First-principles data

According to r2SCAN, Nb₁₂In₃Sb [Pmmm] has a plasma frequency of 2.97 eV, a rms Fermi velocity of 2.06 ×10⁵ m/s, a resistivity times mean free path of 12.8 ×10⁻¹⁶ Ω m², a lowest plasma frequency of 2.93 eV, a highest plasma frequency of 3.02 eV and a resistivity times mean free path along best axis of 12.5 ×10⁻¹⁶ Ω m².
At the r2SCAN level, Rh12Ir3Cu [P4/mmm] shows a plasma frequency of 5.54 eV, a rms Fermi velocity of 3.74 ×10⁵ m/s, a resistivity times mean free path of 6.56 ×10⁻¹⁶ Ω m², a lowest plasma frequency of 4.53 eV, a highest plasma frequency of 5.99 eV and a resistivity times mean free path along best axis of 5.76 ×10⁻¹⁶ Ω m².